Calculated properties

According to PET-OMAD-S (machine-learned potential), yttrium orthovanadate [I4$_1$/amd, #141] has a volume of the unit cell (Z = 4) of 315.2 Å³.
According to r2SCAN meta-GGA, RaBaN$_2$H$_2$ [P4mm, #99] has a cell volume V (6 atoms) of 110.0 Å³ and a volume per atom of 18.34 Å³.
According to DFT (PBEsol), Ni$_2$AgIn$_2$ [P3m1, #156] has a cell volume V of 83.14 Å³ and a number of formula units Z of 1.
At the SCAN+rVV10 level, Cs$_2$TaF$_4$ [Fmmm, #69] shows a unit cell volume of 543.5 Å³ and a number of formula units Z of 4.
According to r2SCAN meta-GGA, CdZnS$_2$ [I$\bar{4}$2d, #122] has a unit cell volume of 356.3 Å³ and a number of formula units Z of 4.
At the r²SCAN+rVV10 level, YRhGa2 [Cmcm] shows a cell volume V (Z = 4) of 285.9 Å³.
At the r²SCAN+rVV10 level, AgPbSF [P4bm, #100] shows a unit cell volume of 300.8 Å³, a number of formula units Z of 4 and a volume per atom of 18.80 Å³.
According to DFT (PBE), GeZr$_2$SiO$_8$ [Cmm2, #35] has a conventional cell volume of 261.9 Å³ and a number of atoms in the cell of 24.
At the r2SCAN meta-GGA level, Mn4Co3Ru [Pmmm] shows a volume of the conventional unit cell of 96.08 Å³, a number of atoms in the cell of 8 and a volume per atom of 12.01 Å³.
According to DFT (PBE), LuAP [C2/c, #15] has a cell volume of 502.8 Å³ and a number of formula units Z of 8.
According to DFT (PBEsol), GaAlBi2 [R3m] has a cell volume V (hexagonal axes) of 383.1 Å³ and a number of atoms in the cell of 12.
At the HSE06 hybrid DFT level, AlPOTeSe$_2$ [P1, #1] shows a unit cell volume (6 atoms) of 158.4 Å³ and a volume per atom of 26.41 Å³.
According to MACE-MPA-0 (machine-learned potential), Zr2MoN3 [Immm] has a unit-cell volume (Z = 2) of 139.4 Å³.
At the AM05 level, NiAlGe [F$\bar{4}$3m, #216] shows a unit cell volume (12 atoms) of 172.8 Å³.
At the MACE-MPA-0 (machine-learned potential) level, NbSi7C8 [P3m1] shows a cell volume of 176.8 Å³ and a number of atoms in the cell of 16.
At the r2SCAN meta-GGA level, Sc$_3$Pt$_2$Si$_3$ [Cmcm, #63] shows a conventional cell volume (Z = 4) of 546.9 Å³.
According to r2SCAN meta-GGA, Sc$_3$AsOS [P2$_1$/m, #11] has a unit-cell volume (12 atoms) of 220.0 Å³.
At the revTPSS level, barium zinc fluoride [Cmc2$_1$, #36] shows a volume of the unit cell (Z = 4) of 363.8 Å³.
At the HSE06 hybrid DFT level, ordered Ge$_{0.0625}$Si$_{0.9375}$C [I$\bar{4}$3m, #217] shows a conventional cell volume (64 atoms) of 664.3 Å³.
According to r²SCAN+U+rVV10, copper(I) nitrate [R$\bar{3}$c, #167] has a cell volume V (hexagonal axes) of 301.2 Å³ and a number of formula units Z of 6.
At the LAK level, YInAl$_{10}$N$_{12}$ [P$\bar{1}$, #2] shows a cell volume V of 223.4 Å³, a number of formula units Z of 1 and a volume per atom of 9.307 Å³.
At the r2SCAN meta-GGA level, CsNaPbO$_3$ [Cmcm, #63] shows a cell volume (Z = 4) of 441.4 Å³ and a volume per atom of 18.39 Å³.
According to HSE06 hybrid DFT, Co$_6$ZnGaPb$_4$ [P6/mmm, #191] (remark: doubtful: the cell isn't fully relaxed) has a conventional cell volume of 229.6 Å³ and a number of atoms in the cell of 12.
At the PET-OMat-S (machine-learned potential) level, Mg$_3$Mn [Pm$\bar{3}$m, #221] shows a unit-cell volume of 79.03 Å³ and a number of atoms in the cell of 4.